{"formula": "Ge2AsP", "sg": "Pnma", "xc": "r2SCAN+D4", "volume of the conventional unit cell [Å³]": 373.8, "number of formula units Z": 4}
{"formula": "GaAlSeS", "sg": "Pm", "xc": "rVV10", "volume of the conventional unit cell [Å³]": 193.4, "number of formula units Z": 2}
{"formula": "La2Cu6Zn11 intermetallic", "sg": "R-3m", "xc": "DFT-r2SCAN", "unit cell volume (hexagonal axes) [Å³]": 881.8, "number of formula units Z": 3, "volume per atom [Å³]": 15.47}
{"formula": "YGa12 intermetallic", "sg": "Fm-3m", "xc": "DFT-PBEsol", "unit cell volume (Z = 4) [Å³]": 1177}
{"formula": "Sc4CS3", "sg": "Cmmm", "xc": "PET-OMAD-S (machine-learned potential)", "unit cell volume (16 atoms) [Å³]": 255.2}
{"formula": "MoIr3 intermetallic", "sg": "Pm-3m", "xc": "BLYP", "unit cell volume [Å³]": 61.44, "number of formula units Z": 1, "volume per atom [Å³]": 15.36}
{"formula": "La5Nd3O12", "sg": "P3m1", "xc": "DFT-HSE06", "unit cell volume [Å³]": 319.8, "number of atoms in the cell": 20, "volume per atom [Å³]": 15.99}
{"formula": "Ga2AlB3N6", "sg": "Cm", "xc": "PET-MAD-S 1.6 (machine-learned potential)", "unit cell volume [Å³]": 202.2, "number of atoms in the cell": 24, "volume per atom [Å³]": 8.424}
{"formula": "CdHgSe2", "sg": "P3m1", "xc": "PET-OMat-S (machine-learned potential)", "volume of the conventional unit cell [Å³]": 121.5, "number of atoms in the cell": 4}
{"formula": "TiSi3O8", "sg": "P3", "xc": "DFT (LDA)", "unit-cell volume [Å³]": 208.2, "number of atoms in the cell": 12, "volume per atom [Å³]": 17.35}
{"formula": "Ca2Zn3Al", "sg": "Cm", "xc": "DFT-HSE06", "conventional cell volume [Å³]": 263.8, "number of formula units Z": 2}
{"formula": "NbSiC2", "sg": "P63mc", "xc": "SevenNet-l3i5 (machine-learned potential)", "cell volume V (8 atoms) [Å³]": 98.80}
{"formula": "CaZnPb intermetallic", "sg": "P63mc", "xc": "DFT-r2SCAN", "cell volume (6 atoms) [Å³]": 148.7}
{"formula": "Ti6MnTeO16", "sg": "Fmmm", "xc": "r2SCAN+U", "volume of the conventional unit cell [Å³]": 1029, "number of atoms in the cell": 96, "volume per atom [Å³]": 10.72}
{"formula": "Nb4TeS7", "sg": "P3m1", "xc": "rVV10", "conventional cell volume [Å³]": 253.5, "number of formula units Z": 1}
{"formula": "CsCdNpS3", "sg": "Cmcm", "xc": "r2SCAN+rVV10", "cell volume V (Z = 4) [Å³]": 704.9}